Simulation summary

When TiCo7 in Fm-3m, No. 225 is calculated with SevenNet-0 (machine-learned potential), the unit cell volume is 360.8 Å³ and the number of formula units Z is 4. When Sc4SiS3 in I4/mmm, No. 139 is calculated with r²SCAN, the conventional cell volume is 294.7 Å³ and the number of formula units Z is 2. When Sr2SiO4 in Fddd is calculated with MACE-MPA-0 (machine-learned potential), the unit cell volume is 879.2 Å³, the number of formula units Z is 8 and the volume per atom is 15.70 Å³. We ran r²SCAN on TaNb5W4Mo2 in I4mm, No. 107 and found that its cell volume V is 402.5 Å³ and its number of formula units Z is 2. We ran EAM (force field) on CoPd2Pt in P2/m, No. 10 and found that its unit cell volume (Z = 1) is 55.37 Å³. When Mo3Ge2Sn in P3m1, No. 156 is calculated with GGA-PBEsol, the volume of the conventional unit cell is 240.0 Å³, the number of atoms in the cell is 12 and the volume per atom is 20.00 Å³. We ran r²SCAN on MnVTe3 in P-31c, No. 163 and found that its conventional cell volume (20 atoms) is 523.4 Å³ and its volume per atom is 26.17 Å³. When ordered Ta1.75Nb0.25C in Pm, No. 6 is calculated with r²SCAN, the unit cell volume is 165.9 Å³ and the number of atoms in the cell is 12. We ran PET-OMAD-S (machine-learned potential) on Ti4PdPt3Sn2Si2 in Cmm2, No. 35 and found that its cell volume (Z = 2) is 430.4 Å³ and its volume per atom is 17.93 Å³. We ran PET-OMAD-S (machine-learned potential) on SnGeTe2 in Pm, No. 6 and found that its unit cell volume is 115.8 Å³, its number of formula units Z is 1 and its volume per atom is 28.95 Å³. When TiTaRuAl in Pmmm, No. 47 is calculated with PET-OMat-S (machine-learned potential), the unit cell volume is 62.40 Å³ and the number of atoms in the cell is 4. We ran GGA-PBEsol on InSn in Pm-3m and found that its volume of the conventional unit cell (Z = 1) is 51.74 Å³ and its volume per atom is 25.87 Å³. When LiCuF4 in I4_1md, No. 109 is calculated with r²SCAN, the unit cell volume (24 atoms) is 242.2 Å³. We ran B3LYP on cubic BAs in F-43m and found that its unit cell volume (Z = 4) is 112.2 Å³. When NbCoOs in Imma, No. 74 is calculated with r²SCAN, the volume of the conventional unit cell is 173.2 Å³ and the number of atoms in the cell is 12. We ran GGA-PBEsol on V3FeAl2C2 in P3m1 and found that its unit cell volume (Z = 1) is 91.83 Å³.